First-principles data

K2Hg(NO3)4 [I-42m]; r²SCANh; magnetic moment 0.00 μB/formula unit
Sm2ScCoNiSi3 [Cmc21]; r2SCAN (remark: 4f moments left out); magnetic moment 0.00 μB/formula unit
V3BiSb [R-3m]; PBE; magnetic moment 0.00 μB/formula unit
Fe2Pd9Bi [P4/mmm]; PBEsol (remark: another spin order may be lower); magnetic moment 8.99 μB/formula unit
Sb2AsS2 [C2/m]; r²SCAN+rVV10; magnetic moment 0.00 μB/formula unit
Mn3B4 [Immm]; PBEsol; magnetic moment 4.57 μB/formula unit
K2BaOsO6 [R-3]; r2SCAN; magnetic moment 0.00 μB/formula unit
K3Hg2Bi3 [Cmcm]; LDA; magnetic moment 0.00 μB/formula unit
NaRhS2 [P-3m1]; r²SCAN+rVV10; magnetic moment 0.00 μB/formula unit
Li4IrN2 [Immm]; r2SCAN; magnetic moment 0.19 μB/formula unit
CeCo2As2 [I4/mmm]; r2SCAN; magnetic moment 1.46 μB/formula unit
Fe3Se4S2 [Pm]; r2SCAN; magnetic moment 0.00 μB/formula unit
Cs2UCl6 [P-3m1]; r²SCAN+SOC; magnetic moment 1.85 μB/formula unit
Ca2GeO4 [Cmce]; r2SCAN; magnetic moment 0.00 μB/formula unit
CsAgF2 [R-3m]; r2SCAN; magnetic moment 0.00 μB/formula unit
lithium niobate-type MgGeO3; r2SCAN; magnetic moment 0.00 μB/formula unit
La3ZnN [Pm-3m]; r2SCAN; magnetic moment 0.00 μB/formula unit
U2PN2 [I4/mmm]; rVV10 (remark: another spin order may be lower); magnetic moment 2.99 μB/formula unit
ScMo3N6 [P63/mcm]; r2SCAN; magnetic moment 0.00 μB/formula unit
Cu2FeAlO4 [R-3m]; r²SCANh; magnetic moment 5.00 μB/formula unit
Y2Co3Si [R-3m]; PBEsol; magnetic moment 0.00 μB/formula unit
Mo4FeSe8 [F-43m]; LDA (remark: another spin order may be lower); magnetic moment 3.2 μB/formula unit
CuBF4 [Cmcm]; r2SCAN; magnetic moment 0.00 μB/formula unit
CuHf2BTe2 [P3m1]; r2SCAN; magnetic moment 0.00 μB/formula unit
TlMgBr3 [R-3]; r²SCAN+rVV10; magnetic moment 0.00 μB/formula unit
Au2MnAl [Fm-3m]; r2SCAN; magnetic moment 4.13 μB/formula unit
RuCoCdAl [P4mm]; TPSS (remark: another spin order may be lower); magnetic moment 1.28 μB/formula unit
Gd2MoO6 [I-42m]; r2SCAN; magnetic moment 0.00 μB/formula unit
TlAgO2 [R-3m]; r²SCAN+rVV10; magnetic moment 0.00 μB/formula unit
BiNbSe2 [P63/mmc]; r2SCAN; magnetic moment 0.00 μB/formula unit
Bi2In13Se21 [R-3]; r2SCAN; magnetic moment 0.00 μB/formula unit
Ba2NiF6 [I4/mmm]; HSE06 (remark: other calculations of this phase find no net moment); magnetic moment 2.00 μB/formula unit